r2SCAN+rVV10 run on C₁₂H₁₆CoN₆O₂S₂ (space group P1̄, No. 2) finished: theoretical direct band gap = 1.57 eV
r2SCAN+rVV10 run on CaGe₃S₄ (space group Pm, No. 6) finished: EFG Vzz (Ca) = -1.94 ×10²¹ V/m², EFG asymmetry (Ca) = 0.90, Ca quadrupolar coupling magnitude = 1.92 MHz, highest zero-field quadrupole resonance frequency of the Ca nuclei = 0.376 MHz